- monoclinic Au4 Sr3 Zn7 (C2/m): DFT-r2SCAN intraband plasma frequency 4.14 eV, root-mean-square Fermi velocity 5.91 ×10⁵ m/s, resistivity–mean free path product (ρλ) 18.6 ×10⁻¹⁶ Ω m², lowest plasma frequency ω_p 3.52 eV, highest plasma frequency ω_p in any direction 5.13 eV, figure of merit ρλ along the optimal transport axis 12.1 ×10⁻¹⁶ Ω m²
- tetragonal Au1 Rh2 Ru1 (P4/mmm): DFT-r2SCAN intraband plasma frequency 6.50 eV, root-mean-square Fermi velocity 5.24 ×10⁵ m/s, resistivity–mean free path product (ρλ) 6.42 ×10⁻¹⁶ Ω m², lowest plasma frequency ω_p 5.59 eV, highest plasma frequency ω_p in any direction 6.91 eV, figure of merit ρλ along the optimal transport axis 5.57 ×10⁻¹⁶ Ω m²
- orthorhombic Ca5 In6 (Immm): DFT-r2SCAN intraband plasma frequency 4.69 eV, root-mean-square Fermi velocity 7.69 ×10⁵ m/s, resistivity–mean free path product (ρλ) 18.6 ×10⁻¹⁶ Ω m², lowest plasma frequency ω_p 2.75 eV, highest plasma frequency ω_p in any direction 5.41 eV, figure of merit ρλ along the optimal transport axis 14.4 ×10⁻¹⁶ Ω m²
- trigonal Al1 Fe8 Ta3 (P3m1): DFT-r2SCAN intraband plasma frequency 2.28 eV, root-mean-square Fermi velocity 2.12 ×10⁵ m/s, resistivity–mean free path product (ρλ) 21.6 ×10⁻¹⁶ Ω m², lowest plasma frequency ω_p 2.08 eV, highest plasma frequency ω_p in any direction 2.37 eV, figure of merit ρλ along the optimal transport axis 20.4 ×10⁻¹⁶ Ω m²
- rhombohedral C1 S3 Se3 Y8 (R-3m): DFT-r2SCAN intraband plasma frequency 2.55 eV, root-mean-square Fermi velocity 3.58 ×10⁵ m/s, resistivity–mean free path product (ρλ) 29.6 ×10⁻¹⁶ Ω m², lowest plasma frequency ω_p 2.02 eV, highest plasma frequency ω_p in any direction 2.78 eV, figure of merit ρλ along the optimal transport axis 25.2 ×10⁻¹⁶ Ω m²
- tetragonal Ca1 Ir4 Mg8 (I4/mmm): DFT-r2SCAN intraband plasma frequency 3.62 eV, root-mean-square Fermi velocity 4.66 ×10⁵ m/s, resistivity–mean free path product (ρλ) 19.6 ×10⁻¹⁶ Ω m², lowest plasma frequency ω_p 3.21 eV, highest plasma frequency ω_p in any direction 3.80 eV, figure of merit ρλ along the optimal transport axis 18.3 ×10⁻¹⁶ Ω m²
- monoclinic Cu2 Ga1 Se3 (Cc): DFT-r2SCAN intraband plasma frequency 2.71 eV, root-mean-square Fermi velocity 3.55 ×10⁵ m/s, resistivity–mean free path product (ρλ) 25.6 ×10⁻¹⁶ Ω m², lowest plasma frequency ω_p 2.35 eV, highest plasma frequency ω_p in any direction 3.10 eV, figure of merit ρλ along the optimal transport axis 19.3 ×10⁻¹⁶ Ω m²
- monoclinic Nb1 Te4 Ti1 (P2/m): r2SCAN+rVV10 intraband plasma frequency 3.19 eV, root-mean-square Fermi velocity 4.36 ×10⁵ m/s, resistivity–mean free path product (ρλ) 22.0 ×10⁻¹⁶ Ω m², lowest plasma frequency ω_p 1.03 eV, highest plasma frequency ω_p in any direction 4.09 eV, figure of merit ρλ along the optimal transport axis 14.2 ×10⁻¹⁶ Ω m²
- rhombohedral Cr3 K3 Se8 Ta1 (R-3m): r2SCAN+rVV10 intraband plasma frequency 1.75 eV, root-mean-square Fermi velocity 4.24 ×10⁵ m/s, resistivity–mean free path product (ρλ) 68.9 ×10⁻¹⁶ Ω m², lowest plasma frequency ω_p 0.13 eV, highest plasma frequency ω_p in any direction 2.14 eV, figure of merit ρλ along the optimal transport axis 46.0 ×10⁻¹⁶ Ω m²
- Hf3Zn11 (Immm): DFT-r2SCAN intraband plasma frequency 3.57 eV, root-mean-square Fermi velocity 4.29 ×10⁵ m/s, resistivity–mean free path product (ρλ) 18.5 ×10⁻¹⁶ Ω m², lowest plasma frequency ω_p 3.38 eV, highest plasma frequency ω_p in any direction 3.68 eV, figure of merit ρλ along the optimal transport axis 17.6 ×10⁻¹⁶ Ω m²
- Pd2SnAs (P21/c): DFT-r2SCAN intraband plasma frequency 4.42 eV, root-mean-square Fermi velocity 5.98 ×10⁵ m/s, resistivity–mean free path product (ρλ) 15.8 ×10⁻¹⁶ Ω m², lowest plasma frequency ω_p 4.17 eV, highest plasma frequency ω_p in any direction 4.75 eV, figure of merit ρλ along the optimal transport axis 13.8 ×10⁻¹⁶ Ω m²
- monoclinic B1 Bi1 Pt3 (C2/m): DFT-r2SCAN intraband plasma frequency 4.26 eV, root-mean-square Fermi velocity 5.17 ×10⁵ m/s, resistivity–mean free path product (ρλ) 14.9 ×10⁻¹⁶ Ω m², lowest plasma frequency ω_p 3.96 eV, highest plasma frequency ω_p in any direction 4.71 eV, figure of merit ρλ along the optimal transport axis 12.5 ×10⁻¹⁶ Ω m²